{"formula": "YAgSn", "case": "slab model of the (10-10) surface, ≈8 Å thick, Ag → Zn substitution at the outermost Ag sites", "xc": "r2SCAN meta-GGA", "E_vac − E_F [eV]": 4.69}
{"formula": "CoAlSi", "sg": "F-43m", "xc": "HSE06 hybrid DFT", "calculated VBM–CBM gap [eV]": 0.00}